Computed values

compound  symmetry  case  method  remark  result
FeNb<sub>4</sub>V<sub>3</sub>Se<sub>20</sub>  Pm  -  r2SCAN+rVV10  -  Fermi-level density of states 0.32 per eV per atom
PbHfS3  R3c  -2.4% biaxial strain in the (0001) plane  B1WC  -  calculated bandgap energy 1.79 eV
Zn<sub>2</sub>Sc<sub>3</sub>S<sub>3</sub>  I4/mmm  -  a learned potential, on a structure that the potential relaxed and DFT didn't  -  volume after relaxation with a machine-learning interatomic potential instead of DFT 17.44 Å^3/atom; MLFF formation energy E<sub>form</sub> of the MLFF-optimised structure without DFT re-optimisation -1.422 eV/atom; MLIP energy above competing phases (MLIP-relaxed structure, no DFT relaxation) 162 meV per atom
Ba<sub>2</sub>Ni<sub>3</sub>O<sub>8</sub>  C2/m  -  r2SCAN+U + SOC  The undoped crystal's own electrons and holes change the coefficient by 10 μV/K or more up to 10¹⁸ per cm³ at 600 K and up to 10¹⁹ at 900 K, and the second set's often at heavier doping and lower temperature too. Those values hang on the gap, and on giving electrons and holes the same relaxation time. HSE06 gives these bands a gap of 2.23 eV  undoped thermopower at 600 K with ∇T along the direction of best electrical conduction -310 uV/K; undoped thermopower at 900 K with ∇T along the direction of best electrical conduction -291 uV/K; Seebeck coeff. (intrinsic, 2nd most conductive direction, 600 K) 596 uV/K; Seebeck coeff. (intrinsic, 2nd most conductive direction, 900 K) 383 uV/K; 600 K undoped thermopower along the axis of third-highest σ -511 uV/K; 900 K undoped thermopower along the axis of third-highest σ -201 uV/K
Zr3Ni2Cu4  P-62m  -  r2SCAN  -  magnetic moment 0.00 Bohr magnetons per atom
Cd<sub>4</sub>Al<sub>6</sub>MoO<sub>16</sub>  I-43m  -  r2SCAN  -  CBM effective mass 0.53 mₑ
RhPdPt2  P4/mmm  -  r2SCAN + SOC  -  magnetocrystalline anisotropy energy per unit volume 7.00 MJ/m³; magneto-crystalline anisotropy energy E<sub>MCA</sub> 1.3 meV per magnetic atom; magnetic anisotropy field H<sub>K</sub> 45 T; magnetic hardness parameter 7.60; theoretical (BH)_max 30 kJ/m³; spin contribution to the magnetization 0.39 T
Nb<sub>12</sub>RhGe<sub>3</sub>  Fm-3  spin-orbit: if heavy  r2SCAN  -  r2SCAN logarithmically averaged phonon energy ħω_log, with the spin-orbit coupling correction if any 17.4 meV; clean-limit λ<sub>L</sub> (r2SCAN, SOC-corrected where applicable) 124 nm; r2SCAN superconducting coherence length in the clean limit, including any spin-orbit correction 10 nm; r2SCAN Fermi-surface spread of the superconducting gap Δ<sub>k</sub>, including any spin-orbit correction 31 %; r2SCAN λ⟨ω²⟩ with spin-orbit correction where applied 355 meV²
Mg<sub>7</sub>In<sub>4</sub>Sn  P-3m1  neutral missing indium atom (site 1 of 2), 48-atom host supercell  LDA  -  near-Fermi-level density of states (DOS, window half-width ≈ 0.4 eV) 0.381 states/eV per atom
Ba<sub>2</sub>SrRuO<sub>6</sub>  I4/m  -1% isotropic strain within the (001) plane  PBEsol  not the ground state  min. optical phonon freq. at Γ (imag. as negative) 55.49 1/cm
Sc2S2Se  Immm  +1.5% shear strain between [001] and [100]  r2SCAN  -  CBM effective mass 0.49 mₑ
InGa<sub>2</sub>N<sub>3</sub>  Cmc2<sub>1</sub>  -  r2SCAN + SOC  -  ratio of electrical conductivity to relaxation time at 900 K without doping 0.0015 ×10¹⁸ per Ω m s
SrZr<sub>0.875</sub>Sn<sub>0.125</sub>O<sub>3</sub>  Pnma  random-alloy phase  r2SCAN  -  ΔH<sub>f</sub> -3.46 eV/atom
CaLaPt<sub>5</sub>Ge<sub>2</sub>  P4/mmm  -  r2SCAN  -  total DOS at the Fermi energy calculated with SOC 0.37 per eV per atom
CaHfO3  R-3c  electrons  HSE06 + SOC  -  300 K Seebeck coefficient when doped to 1e+18 carriers per cubic centimeter -428 uV/K; 300 K Seebeck coefficient when doped to 1e+19 carriers per cubic centimeter -236 uV/K; 300 K Seebeck coefficient when doped to 1e+20 carriers per cubic centimeter -83 uV/K; 300 K Seebeck coefficient when doped to 1e+21 carriers per cubic centimeter -42 uV/K
Fe<sub>6</sub>AlSi<sub>5</sub>  Immm  -  r2SCAN  -  Fe 3d orbital occupancy per atom 7.2; Fe 3d-band center vs. E<sub>F</sub> (occupied states) -2.01 eV; Al 3p orbital occupancy per atom 2.2; Al 3p-band center vs. E<sub>F</sub> (occupied states) -5.31 eV; Si 3p orbital occupancy per atom 2.8; Si 3p-band center vs. E<sub>F</sub> (occupied states) -5.47 eV
La<sub>2</sub>Ni<sub>4</sub>Ge<sub>3</sub>As  P4mm  (112) slab, non-spin-polarized  r2SCAN  -  specific surface energy 1.24 J m-2
NiSnP  P2<sub>1</sub>/c  -  r2SCAN  -  ε<sub>2</sub> at 0.5 eV excluding the intraband (Drude) term 20; ε<sub>2</sub> at 0.75 eV excluding the intraband (Drude) term 28; ε<sub>2</sub> at 1 eV excluding the intraband (Drude) term 29; ε<sub>2</sub> at 1.25 eV excluding the intraband (Drude) term 29; ε<sub>2</sub> at 1.5 eV excluding the intraband (Drude) term 36; ε<sub>2</sub> at 2 eV excluding the intraband (Drude) term 33
CeBr<sub>3</sub>  P6<sub>3</sub>/m  -  LDA  -  highest spin magnetic moment among all atomic sites 0.984 Bohr magnetons
CrAl<sub>3</sub>  C2/m  -  r2SCAN  -  Cr 3d PDOS at E<sub>F</sub> (states/eV/Cr atom) 0.72; Al 3p PDOS at E<sub>F</sub> (states/eV/Al atom) 0.19
Rb<sub>2</sub>Nb<sub>6</sub>VCl<sub>18</sub>  R-3  (10-11) slab, Cl-terminated, with V beneath and, on the other side, Cl-terminated, with 2 Cl beneath  r2SCAN+U  -  averaged surface energy E<sub>surf</sub> 0.23 J m-2; tensile surface stress averaged over both faces and all in-plane directions -0.1 N/m
YOF  Fddd  mobile electrons  HSE06 + SOC  -  peak τ-scaled power factor σS²/τ at 300 K 3.0 ×10¹⁰ W/(m K² s); peak τ-scaled power factor σS²/τ at 600 K 8.4 ×10¹⁰ W/(m K² s); peak τ-scaled power factor σS²/τ at 900 K 15 ×10¹⁰ W/(m K² s)
K<sub>2</sub>AgVS<sub>4</sub>  Fddd  -  r2SCAN + SOC  -  S<sub>a</sub> (undoped, 900 K) 825 uV/K; intrinsic c-axis thermopower at 900 K 447 uV/K
CsInP<sub>2</sub>O<sub>7</sub>  P2<sub>1</sub>/c  -  r2SCAN  -  wavenumber of the most intense infrared band 1159 1/cm; absolute infrared intensity of the most intense band 1567 km/mol; total infrared intensity 7329 km/mol; maximum polar LO phonon wavenumber 1253 1/cm
BaAgHgF<sub>6</sub>  P1  -  r2SCAN  -  closest Ag–F contact distance 2.07 Å; closest Hg–F contact distance 2.14 Å; closest Ba–F contact distance 2.58 Å
K<sub>2</sub>AmCl<sub>8</sub>  C2/m  -  HSE06  -  calculated bandgap energy 1.81 eV
CsNa<sub>2</sub>TaO<sub>4</sub>  I-42m  -  r2SCAN + SOC  -  spin-orbit-induced spin splitting in the valence band 0.00 meV; energy separation of the spin-split conduction bands 0.00 meV
Sc<sub>2</sub>MnAuC  P4/mmm  -  LDA  not the ground state; doubtful  polycrystalline shear modulus in the Voigt-Reuss-Hill approximation 80.40 GPa; Hill Young's modulus E<sub>H</sub> 206.7 GPa; second-order elastic constant C<sub>11</sub> 299.2 GPa; second-order elastic constant C<sub>12</sub> 45.23 GPa; second-order elastic constant C<sub>13</sub> 87.35 GPa; second-order elastic constant C<sub>33</sub> 445.9 GPa
hexagonal WC (10-10) contact on cubic GaN (100)  -  -  r2SCAN+rVV10 with HSE06 band edges  this method failed a lab check: a barrier's change between two metals on one substrate  φ<sub>Bn</sub> 0.819 eV; φ<sub>Bp</sub> 2.19 eV
TiIr  Cmcm  -  LDA  doubtful: it includes the strain energy of another functional's geometry  ΔH<sub>f</sub> -0.86 eV/atom
Li<sub>4</sub>SrSb<sub>2</sub>  R-3m  -  PET-OMat-S (machine-learned potential)  -  volume 23.3 Å^3/atom
Ba<sub>3</sub>Ag<sub>5</sub>  Cmcm  -  r2SCAN  -  Ba 5p orbital occupancy per atom 6.0; Ba 5p-band center vs. E<sub>F</sub> (occupied states) -14.29 eV; Ag 4d orbital occupancy per atom 9.9; Ag 4d-band center vs. E<sub>F</sub> (occupied states) -4.90 eV